Compound	Space group	Theory	Absolute value of the spin moment μ_S at the Rh site (SOC included) [μ_B]	Absolute value of the spin moment μ_S at the Pd site (SOC included) [μ_B]	Absolute value of the spin moment μ_S at the Pt site (SOC included) [μ_B]	Total spin moment M_spin with spin–orbit coupling (SOC) [μB per formula unit]
Pd3 Pt8 Rh1	P1	DFT (r2SCAN)	0.79	0.20	0.23	3.15